Q: What does r²SCAN+U give for Tm₂CuO₄ [I4/mmm, #139]?
A: The ρ is 9.42 g/cm^3 and the energy relative to competing phases is 60 meV per atom.